Calculated properties

| formula | space group | theory | result | experimental value |
|---|---|---|---|---|
| ScPdAl | Pnma | r2SCAN meta-GGA | density 5.62 g/cm³; cohesive energy 4.80 eV/atom; states at Fermi level 0.45 per eV per atom | - |
| ZrNI | Ama2 | r2SCAN+rVV10 | density 5.08 g/cm³; energy above competing phases 9 meV/atom; cohesive energy 5.73 eV/atom | ZrNI (FeOCl type, Pmmn): density 5.31 g/cm³ (X-ray density, X-ray powder diffraction) |
| CoFeO(PO$_4$) | C2/c, No. 15 | r2SCAN meta-GGA | density 4.28 g/cm³; energy above competing phases 9 meV/atom; cohesive energy 5.29 eV/atom | - |
| Eu$_2$Rh$_3$Ir | P6$_3$/mmc, No. 194 | r2SCAN meta-GGA | density 12.23 g/cm³; cohesive energy 5.14 eV/atom; states at Fermi level 1.46 per eV per atom | - |
| HfSiSe | P4/nmm, No. 129 | DFT (PBE) | density 8.55 g/cm³; energy above competing phases -38 meV/atom; cohesive energy 5.52 eV/atom; states at Fermi level 0.09 per eV per atom | density 8.65 g/cm³ (tetragonal, X-ray density) |
| AgIO$_3$ | P2$_1$/c, No. 14 | r2SCAN meta-GGA | density 5.92 g/cm³; cohesive energy 2.84 eV/atom | AgIO3 (orthorhombic, Pca21): density 5.89 g/cm³ |
| K | Im-3m | DFT (PBEsol) | density 0.916 g/cm³; mean distance to the nearest neighbour 4.515 Å; lattice constant a 5.214 Å; mean distance from the K site to its 8 nearest neighbours 4.515 Å | density 862 kg/m³, or 0.862 g/cm³ (293 K), a = 5.225 Å (bcc, low temperature, samples possibly strained) |
| cubic NbN | - | r2SCAN meta-GGA | density 8.27 g/cm³; cohesive energy 6.72 eV/atom; states at Fermi level 0.427 per eV per atom | density 8.4 g/cm³ (fcc, 298 K), cohesive energy 7.49 eV per atom (NaCl type) |
| LiPdSn$_4$ | I4/mcm, No. 140 | r2SCAN meta-GGA | density 7.40 g/cm³; cohesive energy 3.36 eV/atom; states at Fermi level 0.35 per eV per atom | - |
| CaIr$_3$Si$_2$ | P6/mmm, No. 191 | r2SCAN meta-GGA | density 11.44 g/cm³; cohesive energy 6.31 eV/atom; states at Fermi level 0.32 per eV per atom | - |
| Mn5(SO4)6 | P-1 | r2SCAN meta-GGA | density 3.12 g/cm³; energy above competing phases 12 meV/atom; cohesive energy 4.57 eV/atom | - |
| Ta$_3$W$_2$Ir | P-3m1, No. 164 | r2SCAN meta-GGA | density 18.50 g/cm³; energy above competing phases 50 meV/atom; cohesive energy 8.13 eV/atom; states at Fermi level 0.37 per eV per atom | - |
| MgS$_3$ | Fdd2, No. 43 | r2SCAN meta-GGA | density 2.45 g/cm³; energy above competing phases 178 meV/atom; cohesive energy 3.30 eV/atom | - |
| NdMn$_2$Si$_2$ | I4/mmm, No. 139 | DFT (PBE) | density 6.23 g/cm³; energy above competing phases -42 meV/atom; states at Fermi level 0.54 per eV per atom | - |
| Ra$_2$LuBiO$_6$ | Fm-3m, No. 225 | r2SCAN meta-GGA | density 9.68 g/cm³; energy above competing phases -116 meV/atom; cohesive energy 5.27 eV/atom | - |
| LiAuSn | P6$_3$/mmc, No. 194 | r2SCAN meta-GGA | density 9.23 g/cm³; energy above competing phases -5 meV/atom; cohesive energy 3.18 eV/atom; states at Fermi level 0.26 per eV per atom | - |
| Ni$_2$B | Fddd, No. 70 | r2SCAN meta-GGA | density 8.31 g/cm³; energy above competing phases 24 meV/atom; cohesive energy 5.43 eV/atom; states at Fermi level 0.62 per eV per atom | Ni2B (I4/mcm): density 7.9 g/cm³ (298 K) |
| LaPtGe | I4$_1$md, No. 109 | r2SCAN+rVV10 | density 9.88 g/cm³; cohesive energy 6.00 eV/atom; states at Fermi level 0.56 per eV per atom | - |
| SiO$_2$ | C2/m, No. 12 | r2SCAN+rVV10 | density 2.69 g/cm³; energy above competing phases 28 meV/atom; cohesive energy 6.53 eV/atom | SiO2 (phase not stated): cohesive energy 6.43 eV per atom (heats of formation); SiO2 (α tridymite, C2/c): density 2270 kg/m³, or 2.27 g/cm³ |
| In$_2$AlAs$_3$ | I-4m2, No. 119 | DFT (PBEsol) | density 5.063 g/cm³; mean distance to the nearest neighbour 2.553 Å; lattice constant a 4.210 Å; lattice constant c 17.82 Å; mean distance from the As site to its 4 nearest neighbours 2.578 Å | - |
| BaIr2P2 | I4/mmm | r2SCAN meta-GGA | density 9.70 g/cm³; cohesive energy 5.59 eV/atom; states at Fermi level 0.49 per eV per atom | - |
| CoAl$_5$ | P2/m, No. 10 | DFT (PBEsol) | density 3.742 g/cm³; mean distance to the nearest neighbour 2.593 Å; lattice constant a 4.699 Å; lattice constant b 2.815 Å; lattice constant c 6.504 Å; β of the conventional cell 90.96 ° | - |
| CsCaYF$_6$ | F-43m, No. 216 | r2SCAN meta-GGA | density 3.54 g/cm³; energy above competing phases 67 meV/atom; cohesive energy 5.37 eV/atom | - |
| TiMo$_2$CN$_2$ | P-6m2, No. 187 | DFT (PBEsol) | density 7.893 g/cm³; mean distance to the nearest neighbour 2.146 Å; lattice constant a 2.860 Å; lattice constant c 8.310 Å; mean distance from the Mo site to its 6 nearest neighbours 2.152 Å | - |